Simulation summary

r2SCAN+rVV10 gives CuCdBr4 in P21/c a unit cell volume (12 atoms) of 318.0 Å³.